formula	symmetry	method	result
Mg5Al14Si5P24	P1	GGA-PBEsol	volume 20.6 Å³/atom
Fe3Cr	Pm-3n, cubic	r²SCAN	mean Bader basin volume (Cr) 11.4 Å³; mean Bader basin volume (Fe) 12.4 Å³
magnesium sulphide (MgS)	P63mc, hexagonal	r²SCAN	nearest neighbours (Mg–S) 2.45 Å
Ta4ScB6	Cmmm, orthorhombic	r²SCAN	mean interband ε2 from 800 to 2500 nm 32
SnPdLaGe	Cmcm, orthorhombic	r²SCAN	states at the Fermi level per eV per atom of its element (Ge 4p) 0.30
In2Se3-tet/SiH vdW heterojunction	-	r2SCAN+rVV10	binding energy 7.97 meV/Å²; spacing 2.78 Å; interface dipole -0.00312 eV
gadolinium hafnate (Gd2Hf2O7)	C2/m, monoclinic	r²SCAN	highest phonon frequency 893 cm-1; highest longitudinal phonon frequency at gamma 893 cm-1; mean phonon frequency 320 cm-1; Debye temperature of the mean phonon frequency 613 K; widest phonon gap 83 cm-1; zero point energy 59.4 meV/atom
PtNa2Br4	I4/mmm, tetragonal	r2SCAN+rVV10	electrons per atom (filled shells, Pt 5d) 8.8; band centre from the valence band top (filled shells, Pt 5d) -1.66 eV; electrons per atom (filled shells, Br 4p) 5.5; band centre from the valence band top (filled shells, Br 4p) -2.60 eV